With DFT (r2SCAN), we obtain for tetragonal CePtGa$_{3}$ [I4mm, tetragonal] a Ga 4s orbital occupancy per atom of 1.1, a normalized first moment of the occupied Ga 4s projected density of states about E$_{F}$ of -6.54 eV, a Ga 4p orbital occupancy per atom of 2.1 and a normalized first moment of the occupied Ga 4p projected density of states about E$_{F}$ of -3.23 eV.
With DFT (r2SCAN), we obtain for monoclinic Rb$_{2}$Mg$_{2}$TeO$_{6}$ [C2/m, monoclinic] an electron effective mass m* of 0.49 m_0.
With DFT (r2SCAN), we obtain for cubic CuInBi [F$\bar{4}$3m, cubic] a stiffness coefficient c$_{11}$ of 99.4 GPa, a stiffness coefficient c$_{12}$ of 48.4 GPa and a stiffness coefficient c$_{44}$ of 1.8 GPa.
With r2SCAN+rVV10 with HSE06 band edges, we obtain for interstitial H in Bi2Se2S [R3m] a (+/0) defect level above the top of the valence band of 1.11 eV and a (+/0) defect level below the bottom of the conduction band of 0.00 eV.